Simulation summary

formula  space group  case  functional  remark  result
ZnPd₂PtO₆  Cmmm, No. 65  electrons in the conduction band  r²SCAN + spin-orbit coupling  The undoped crystal's own electrons and holes change the coefficient by 10 μV/K or more up to 10²⁰ per cm³ at 300 K, up to 10²¹ at 600 K and up to 10²¹ at 900 K, and the second set's often at heavier doping and lower temperature too. Those values, of which some even have their sign reversed, hang on the overlap, and on giving electrons and holes the same relaxation time. r2SCAN can close a real gap  600 K Seebeck coefficient when doped to 1e+18 carriers per cubic centimeter 77 μV/K; 600 K Seebeck coefficient when doped to 1e+19 carriers per cubic centimeter 75 μV/K; 600 K Seebeck coefficient when doped to 1e+20 carriers per cubic centimeter 53 μV/K; 600 K Seebeck coefficient when doped to 1e+21 carriers per cubic centimeter -100 μV/K
C13H14N6O3  P-1  -  r²SCAN+rVV10  -  convex hull distance ΔE_hull 344 meV atom⁻¹; E_coh per atom 4.79 eV/atom; density 1.40 g/cc
CaPd₁₂  P6/mmm, No. 191  -  DFT-r2SCAN  -  worst-axis ρ0λ 10.7 ×10⁻¹⁶ Ω m²
amorphous Al2O3  -  interstitial B, mean over sites  DFT-HSE06  this method failed its lab check; a learned potential made the glass  (2+/3+) charge transition level above the VBM 4.32 eV; (2+/3+) charge transition level below the CBM 1.14 eV; (+/2+) charge transition level above the VBM 2.62 eV; (+/2+) charge transition level below the CBM 2.84 eV; (+/3+) charge transition level above the VBM 3.47 eV; (+/3+) charge transition level below the CBM 1.99 eV